r2SCAN+rVV10 predicts that the 121Sb Mössbauer resonance in LaSbS [No. 129] has an antimony isomer shift referenced to InSb of -0.94 mm/s, a Sb quadrupole coupling constant of 18.38 mm/s, an electric field gradient (EFG) V_zz at antimony nuclei of -41.9 ×10²¹ V/m² and a (V_xx − V_yy)/V_zz at the Sb site of 0.00.

r2SCAN+rVV10 predicts that the 121Sb Mössbauer resonance in Eu₂SrNa₃Sb₂As [No. 38] has an antimony isomer shift referenced to InSb of 1.53 mm/s, a Sb quadrupole coupling constant of 0.93 mm/s, an electric field gradient (EFG) V_zz at antimony nuclei of -2.12 ×10²¹ V/m² and a (V_xx − V_yy)/V_zz at the Sb site of 0.58.

DFT-r2SCAN predicts that the 121Sb Mössbauer resonance in MnBiSbO₆ [No. 102] has an antimony isomer shift referenced to InSb of 7.23 mm/s, a Sb quadrupole coupling constant of -2.60 mm/s, an electric field gradient (EFG) V_zz at antimony nuclei of 5.93 ×10²¹ V/m² and a (V_xx − V_yy)/V_zz at the Sb site of 0.02.

DFT-r2SCAN predicts that the 121Sb Mössbauer spectrum of Mn2Pd4GaSb [R-3m] has an antimony isomer shift referenced to InSb of 1.76 mm/s, a Sb quadrupole coupling constant of -1.04 mm/s, an electric field gradient (EFG) V_zz at antimony nuclei of 2.38 ×10²¹ V/m² and a (V_xx − V_yy)/V_zz at the Sb site of 0.00.

DFT-r2SCAN predicts that the 121Sb Mössbauer resonance in InZr₅Sb₂ [No. 140] has an antimony isomer shift referenced to InSb of 2.23 mm/s, a Sb quadrupole coupling constant of -5.44 mm/s, an electric field gradient (EFG) V_zz at antimony nuclei of 12.4 ×10²¹ V/m² and a (V_xx − V_yy)/V_zz at the Sb site of 0.72.

r2SCAN+rVV10 predicts that the 121Sb Mössbauer resonance in SrSb₂Te₄ [No. 63] has an antimony isomer shift referenced to InSb of -6.50 mm/s, a Sb quadrupole coupling constant of 1.87 mm/s, an electric field gradient (EFG) V_zz at antimony nuclei of -4.26 ×10²¹ V/m² and a (V_xx − V_yy)/V_zz at the Sb site of 0.08.

DFT-r2SCAN gives the 121Sb Mössbauer spectrum of ZrIn2Sb [P4mm] an antimony isomer shift referenced to InSb of -0.26 mm/s, a Sb quadrupole coupling constant of -9.34 mm/s, an electric field gradient (EFG) V_zz at antimony nuclei of 21.3 ×10²¹ V/m² and a (V_xx − V_yy)/V_zz at the Sb site of 0.00.

DFT-r2SCAN predicts that the 121Sb Mössbauer resonance in InIr₂Ta₂Sb [No. 122] has an antimony isomer shift referenced to InSb of 3.18 mm/s, a Sb quadrupole coupling constant of -0.47 mm/s, an electric field gradient (EFG) V_zz at antimony nuclei of 1.08 ×10²¹ V/m² and a (V_xx − V_yy)/V_zz at the Sb site of 0.00.

r2SCAN+rVV10 predicts that the 121Sb Mössbauer resonance in CuRbSbCl₅ [No. 15] has an antimony isomer shift referenced to InSb of -10.34 mm/s, a Sb quadrupole coupling constant of -3.32 mm/s, an electric field gradient (EFG) V_zz at antimony nuclei of 7.58 ×10²¹ V/m² and a (V_xx − V_yy)/V_zz at the Sb site of 0.24.

DFT-r2SCAN predicts that the 121Sb Mössbauer resonance in FeBa₃Sb₂O₉ [No. 12] has an antimony isomer shift referenced to InSb of 6.47 mm/s, a Sb quadrupole coupling constant of -1.10 mm/s, an electric field gradient (EFG) V_zz at antimony nuclei of 2.51 ×10²¹ V/m² and a (V_xx − V_yy)/V_zz at the Sb site of 0.82.